Calculated properties

PET-OMat-S (machine-learned potential) gives Al4PNSb2 (Amm2) a volume of 21.6 Å³ per atom. r2SCAN+rVV10 gives C17H19NO3 (P21) an effective electron mass in the a direction of 15 mₑ and an effective electron mass in the b direction of 21 mₑ. r2SCAN+rVV10 gives C10H21NO7Zn (P-1) a volume of 7.9 Å³ per atom. r2SCAN meta-GGA gives the Sc-Ag-In compound ScAg8In2 (C2/m) a R(450 nm) of 69 %, a R(550 nm) of 70 %, a R(633 nm) of 70 % and a R(650 nm) of 70 %. r2SCAN + SOC gives strontium iron oxide (Sr3Fe2O5) (Immm) a Fe orbital moment for magnetization along the c axis of 0.041 μ_B and a μ_orb of Fe (spins ∥ b) of 0.041 μ_B. r2SCAN meta-GGA predicts that Heusler LiNi2Sn has a temperature coefficient of resistivity at 300 K of 0.35 % per K, a specific electrical resistance at 77 K of 1.8 μΩ cm, a ρ_wire (8 nm, 300 K, best of three axes) of 21 μΩ cm, a current-weighted MFP at 300 K of 11 nm, a τ_Drude (300 K) of 12 fs and a κ_el at 300 K from the Wiedemann–Franz relation of 79 W/(m·K). PET-OMAD-S+D3(BJ) (machine-learned potential) gives Ga2TeSe (P-6m2) (-1.2% [11-20] uniaxial strain) a lowest optical phonon frequency at Γ (imaginary shown as negative) of 25.69 cm⁻¹. a learned potential predicts that amorphous As22Si12Te52.8Se13.2 has a mass density of 4.792 g/cc, an atomic density of 29.552 atoms/nm³ and an average coordination number of 2.544. r2SCAN+rVV10 gives silver cadmium gallium selenide (AgCd2GaSe4) (Cm) an elastic constant C11 of 71.8 GPa, an elastic constant C12 of 37.0 GPa, an elastic constant C13 of 42.7 GPa, an elastic constant C22 of 71.4 GPa, an elastic constant C23 of 44.0 GPa and an elastic constant C33 of 74.4 GPa. r2SCAN+rVV10 shifted to the HSE06 gap predicts that OsBr5Cl (P-1) has a calculated E_onset − E_g of 0.08 eV, a threshold energy for direct absorption of 10 per micrometer of 0.83 eV and an ideal PCE at 0.5 μm absorber thickness (direct transitions only) of 21.7 %. r2SCAN meta-GGA gives LaIrZn (P-6m2) (+2.4% uniaxial strain along [1-100], other dimensions held) a lowest optical phonon frequency at Γ (imaginary shown as negative) of 60.37 cm⁻¹. r2SCAN+rVV10 gives barium lanthanum copper telluride (BaLaCuTe3) (Cmcm) a density of states effective mass for electrons of 0.62 mₑ, an effective conduction band density of states (300 K) of 1.2e+19 cm⁻³, an E_CB2 − E_CB1 of 0.34 eV, an effective hole mass of 0.77 mₑ, a DOS effective mass m*_DOS (holes) of 0.86 mₑ and a N_V (300 K) of 2e+19 cm⁻³.